First-principles data

We ran r²SCAN, harmonic on calcite-type MgCO3 and found that its ratio of the lowest phonon gap's upper edge to its lower (1 if there is no gap) by r2SCAN is 1.48, its zero-point energy by r2SCAN is 111.6 meV per atom and its vibrational entropy at 298 K by r2SCAN is 64.0 J/(mol K). Experiment gives it a standard entropy of 65 J/(mol K) (298 K). When Ti3Fe5As4 (Pm, No. 6) is calculated with r2SCAN meta-GGA, the energy above hull is 58 meV/atom, the cohesive energy is 4.57 eV/atom, the states at Fermi level is 0.43 per eV per atom, the unenhanced Sommerfeld coefficient is 12.0 mJ/(mol K²) and the density is 7.12 g/cm³.